Simulation summary

With r²SCAN+U, we obtain for orthorhombic VGa₂O₄ (Imma) a phonon mean free path at 50% cumulative lattice thermal conductivity at 300 K (BTE, r2SCAN+U) of 118.4 nm and a r2SCAN+U BTE 4ph share of heat-carrying phonon scattering at T = 300 K of 3.0 %.